Calculated properties

| formula | space group | method | remark | Sn2GeSe3–Sn2GeS3 mixing energy (P3m1 endmembers as reference) [meV/atom] |
|---|---|---|---|---|
| GeS2SeSn2 | Cm | DFT (LDA) | doubtful: it includes the strain energy of another functional's geometry | 4.809 |